crystal  space group  method  remark  result
CuBe4Cd3Sn8P16  I-4  DFT (r2SCAN)  -  unit cell volume 1408 Å³; number of atoms in the cell 64
yttrium nickel lithium silicide YNiLiSi2  I-4m2  optB86b-vdW  -  unit cell volume (10 atoms) 155.2 Å³; volume per atom 15.52 Å³
V-Co-Ga compound VCo3Ga2  P4/mmm  DFT (PBEsol)  -  unit cell volume (6 atoms) 68.46 Å³
La-Rh compound LaRh3  R-3m  DFT (PBEsol)  -  unit cell volume (hexagonal axes) 633.8 Å³; number of atoms in the cell 36
Zr3AsSe3  I4132  DFT (r2SCAN)  -  unit cell volume (56 atoms) 1270 Å³
RbAsF6  R-3  DFT (r2SCAN)  doubtful: two programs disagree under PBEsol  unit cell volume (hexagonal axes) 360.9 Å³; number of formula units Z 3
alpha-PbO2-type GeO2  Pbcn  rigid-ion Morse (force field)  -  unit cell volume (Z = 4) 112.2 Å³; volume per atom 9.349 Å³
Ti-Mn-Ru-Al compound TiMnRuAl  F-43m  PET-OMat-S (machine-learned potential)  -  unit cell volume (16 atoms) 219.6 Å³; volume per atom 13.73 Å³